Calculated properties

| Compound | Space group | Case | Theory | Remark | Result |
|---|---|---|---|---|---|
| K4O4Sn | P-1, No. 2 | K vacancy, site 2i at 0.26 0.91 0.33 | r2SCAN with HSE06 band edges | further charges may be stable | 300 K emission peak width (FWHM) for capture of a CBM electron by the 0 charge state 0.63 eV |
| TaRuCoZn | F-43m | - | DFT (LDA) | - | formation energy -0.31 eV atom⁻¹ |
| CoIr2La8 | C2/m, No. 12 | - | DFT (r2SCAN) | - | elastic constant C46 -3.7 GPa |
| AlMg2Ru | P4mm, No. 99 | - | DFT (r2SCAN) | - | partial DOS of Ru 4d states at E_F per eV and Ru atom 0.39; partial DOS of Al 3p states at E_F per eV and Al atom 0.35 |